Cs2CaSnBr6 (P4/mmm) | PBE | volume of the unit cell 399.5 Å³ | number of formula units Z 1
hexagonal HfTi2WC4 (P6_3/mmc) | r2SCAN | unit cell volume 171.0 Å³ | number of formula units Z 2
FrRbMnF5 (Pmmm) | PBEsol | unit-cell volume (Z = 1) 163.5 Å³
tetragonal HfTiMn2Cu8Ga4 (I4/mmm) | PET-OMat-S (machine-learned potential) | cell volume V 440.2 Å³ | number of formula units Z 2 | volume per atom 13.76 Å³
orthorhombic K2RhTe2 (Immm) | r2SCAN | cell volume 326.4 Å³ | number of atoms in the cell 10 | volume per atom 32.64 Å³
hexagonal Ag2PbVO4 (P-6m2) | r2SCAN | cell volume V (8 atoms) 127.0 Å³ | volume per atom 15.87 Å³
orthorhombic TiSi (Cmmm) | r2SCAN | volume of the conventional unit cell 57.61 Å³ | number of atoms in the cell 4
hexagonal Ir6MoSi6 (P6/mmm) | PBE | unit cell volume (Z = 1) 191.8 Å³
orthorhombic Ti3NbSi2 (Fmm2) | r2SCAN | unit cell volume (24 atoms) 374.9 Å³ | volume per atom 15.62 Å³
tetragonal YScCu2 (P4/mmm) | r2SCAN | volume of the conventional unit cell (4 atoms) 75.02 Å³ | volume per atom 18.75 Å³
triclinic PtS2Cl6 (P-1) | r2SCAN+D3(BJ) | unit cell volume (9 atoms) 225.5 Å³ | volume per atom 25.06 Å³
orthorhombic Ni2GeSi (Pmm2) | MACE-MPA-0 (machine-learned potential) | unit cell volume 49.48 Å³ | number of formula units Z 1
C2H4N2Se2 (P21/c) | HSE06+D3 | volume of the unit cell (Z = 2) 278.4 Å³
rhombohedral Co2NiSi2 (R3m) | PBEsol | unit cell volume (hexagonal axes, 15 atoms) 158.2 Å³
orthorhombic La4IrSn3 (Pmm2) | r2SCAN | unit cell volume (Z = 1) 242.1 Å³ | volume per atom 30.26 Å³
tetragonal Ba3FeSbO7 (I4mm) | r2SCAN+U | unit cell volume 362.6 Å³ | number of atoms in the cell 24 | volume per atom 15.11 Å³
MgCu2 (Fd-3m) | PET-OMAD-S (machine-learned potential) | cell volume (24 atoms) 333.4 Å³ | volume per atom 13.89 Å³
MgNbBr6 (P-31c) | r2SCAN+rVV10 | unit cell volume (Z = 2) 467.7 Å³ | volume per atom 29.23 Å³
orthorhombic Mg2ZnO3 (Immm) | PET-MAD-S 1.6 (machine-learned potential) | unit-cell volume 113.2 Å³ | number of formula units Z 2
HfPo (P63/mmc) | rev-vdW-DF2 | unit cell volume (4 atoms) 104.7 Å³ | volume per atom 26.18 Å³
trigonal TiWC (P3m1) | SevenNet-l3i5 (machine-learned potential) | volume of the conventional unit cell (3 atoms) 37.88 Å³ | volume per atom 12.63 Å³
CsLiGeF6 (P312) | WC | conventional cell volume 153.5 Å³ | number of atoms in the cell 9
triclinic AgTcCl4 (P-1) | r2SCAN+rVV10 | volume of the unit cell 278.9 Å³ | number of formula units Z 2
tetragonal MgAg4Ga (P4/mmm) | r2SCAN | cell volume 104.2 Å³ | number of atoms in the cell 6 | volume per atom 17.36 Å³
trigonal Se (P3_221) | r2SCAN (remark: doubtful: it relaxed to a cell whose proportions differ from the given one's by over 8%) | cell volume V (3 atoms) 87.10 Å³
ScCuO2 (P-421m) | optB88-vdW | cell volume V (Z = 2) 88.80 Å³
spinel ZnSc2O4 | MACE-MPA-0 (machine-learned potential) | cell volume 686.0 Å³ | number of formula units Z 8
triclinic Ca5CAs2 (P-1) | r2SCAN+rVV10 | unit cell volume (16 atoms) 398.4 Å³
AgAlSnSe4 (I-4) | r2SCAN+rVV10 | cell volume V 373.8 Å³ | number of atoms in the cell 14
ScNi6Ge4 (R-3m) | r2SCAN | unit-cell volume (hexagonal axes, 33 atoms) 419.8 Å³
calcium ferrite-type SrIn2O4 | revPBE+D3 | cell volume V (Z = 4) 377.4 Å³
rhombohedral Ta3WMo3 (R3m) | PBEsol | unit cell volume (hexagonal axes, Z = 3) 341.3 Å³